According to r²SCAN+SOC, ordered Bi<sub>2</sub>Se<sub>0.5</sub>S<sub>2.5</sub> (C2/m, monoclinic) (remark: The undoped crystal's own electrons and holes change the coefficient by 10 μV/K or more up to 10¹⁸ per cm³ at 300 K, up to 10²⁰ at 600 K and up to 10²⁰ at 900 K, and the second set's often at heavier doping and lower temperature too. Those values, of which some even have their sign reversed, hang on the gap, and on giving electrons and holes the same relaxation time. r2SCAN usually makes a gap too narrow. HSE06 gives these bands a gap of 0.44 eV) has a thermopower of the undoped material at 300 K assuming DOS-proportional scattering of -446 μV K⁻¹, a thermopower of the undoped material at 600 K assuming DOS-proportional scattering of -242 μV K⁻¹ and a thermopower of the undoped material at 900 K assuming DOS-proportional scattering of -174 μV K⁻¹.